Q: What does r2SCAN+rVV10 give for Rb4Au2BiP (Amm2)?
A: The hole effective mass along [001] is 1.5 m_e, the hole mass along the b-axis is 1.6 m_e and the mh* along a is 2.8 m_e.

Task: estimate the r²SCAN result for Tl3MnO6 (R-3, rhombohedral).
Answer: average volume per atom 13.6 Å³ per atom

Q: What does r2SCANh give for ZnMoN2 (P63mc) (remark: without LO-TO splitting)?
A: The highest phonon wavenumber at q = 0 (without LO–TO splitting) is 894 1/cm.

Task: estimate the r2SCAN+rVV10 result for IrSe2F (R3m, rhombohedral) (at 300 K).
Answer: grain-interior phonon thermal conductivity parallel to a at 100 nm grain size 7.9 W/(m·K), lattice thermal conductivity κL of an individual 100 nm crystallite along the b axis 7.9 W/(m·K) and intragrain lattice thermal conductivity along c for a grain size of 100 nm 0.53 W/(m·K)

Q: What does r²SCAN give for MgBe2S3 (Cc) (at 600 K)?
A: The phonon frequency below which 50% of the heat is carried for a grain size of 100 nm is 105 1/cm and the phonon frequency below which 90% of the heat is carried for a grain size of 100 nm is 258 1/cm.

Task: estimate the r2SCAN+U result for Ca2Fe3O8 (P-1, triclinic).
Answer: conduction-band density-of-states effective mass 4.3 m_e, effective density of states for electrons at T = 300 K 2.2e+20 cm⁻³, gap to the next-higher conduction band in the same spin channel 0.14 eV, effective mass of a hole (m*h) 5.0 m_e, hole DOS effective mass 6.7 m_e and effective DOS Nv (T = 300 K) 4.3e+20 cm⁻³

Task: estimate the HSE06 result for Cu2ZnSiSSe3 (Cm, monoclinic) (+0.8% biaxial strain in the (001) plane).
Answer: softest optical mode frequency at q = 0 (negative if unstable) 68.59 1/cm

Q: What does derived from Eliashberg theory (on r2SCAN's linear response, with PBEsol's spin-orbit correction) give for Ni3Sn4 (C2/m, monoclinic)?
A: The Jd (clean limit) is 0.00 MA/cm².

Q: What does r2SCAN+U+rVV10 give for WCl3 (P1, triclinic)?
A: The E_f is -0.83 eV/atom.

Q: What does r2SCAN+U give for BaMgMnF7 (P2_1/c, monoclinic)?
A: The onset of opposite-spin states below the top of the valence band is 1.63 eV and the fully spin-polarised energy range at the bottom of the conduction band is 2.19 eV.

Task: estimate the perturbation theory (r2SCAN) result for HfSe2 (P-3m1, trigonal) (temperature: 600, bands: hse06, carriers: holes, doping: 19).
Answer: clamped-ion permittivity ε∞ used for AMSET transport calculations 9.5

Q: What does r2SCAN+rVV10 give for GdPdBi (F-43m, cubic) (at 600 K)?
A: The phonon frequency below which 50% of the heat is carried for a grain size of 100 nm is 62 1/cm and the phonon frequency below which 90% of the heat is carried for a grain size of 100 nm is 113 1/cm.

Task: estimate the r²SCAN result for Ce2VO2Se2 (C2/m, monoclinic).
Answer: mean Ce Bader volume 19.4 Å^3, mean V Bader volume 11.3 Å^3, mean O Bader volume 12.5 Å^3 and mean Se Bader volume 30.7 Å^3

Task: estimate the r²SCAN result for Ca2PbGe2SiO9 (P-1, triclinic) (temperature: 300).
Answer: lattice thermal conductivity along [001] at 300 K obtained by solving the BTE with r2SCAN force constants 1.88 W/(m·K)

Q: What does HISS give for AgHg5Cu (Imm2, orthorhombic) (on the lattice of AgAu5Cu)?
A: The calculated Eg is 0.00 eV.

Q: What does r2SCAN+rVV10 give for Cs3CeEr3Se8 (R-3m) (remark: 4f levels left out)?
A: The energy above hull (E_hull) is 13 meV atom⁻¹ and the D_calc is 5.56 g/cm³.

Task: estimate the r2SCAN+rVV10 result for amorphous ZnSnHfOx (Zn:Sn:Hf = 72:18:10) (remark: a learned potential made the glass).
Answer: material density 6.350 g/cm³, elastic modulus 106.048 GPa, mean cationic coordination number ⟨CN⟩ 4.762, avg. bond length 2.020 Å and energy of formation -1.882 eV/atom

Q: What does r²SCAN give for CeIr2Zn20 (Fd-3m)?
A: The bulk modulus (K) is 107 GPa.

Q: What does r²SCAN give for Cs3HoF6 (C2/m, monoclinic)?
A: The me* (4° from a*) is 0.46 m_e, the me* along b is 0.49 m_e and the electron m* at 4° relative to the c axis is 0.56 m_e.

Task: estimate the r²SCAN result for ScSbO4 (P21/c) (at 600 K).
Answer: phonon frequency below which 50% of the heat is carried for a grain size of 100 nm 114 1/cm and phonon frequency below which 90% of the heat is carried for a grain size of 100 nm 306 1/cm

Task: estimate the PBEsol result for V2MnAl (P4_2/mmc, tetragonal).
Answer: E_f -0.23 eV/atom

Q: What does r²SCAN give for the BiCu2O4 (211) surface (I4_1/a, tetragonal) (terminated by O over BiO and, on the other side, terminated by Cu over O)?
A: The surface energy averaged over both terminations is 0.83 J m-2 and the azimuthally averaged mean surface stress (tensile > 0) is 1.9 N/m.

Task: estimate the PBEsol result for SrIr2As2 (I4/mmm, tetragonal).
Answer: softest optical mode frequency at q = 0 (negative if unstable) 89.52 1/cm

Task: estimate the HSE06 result for Na3Cd2PdO6 (C2/m, monoclinic).
Answer: calculated single-spin-channel band gap 3.35 eV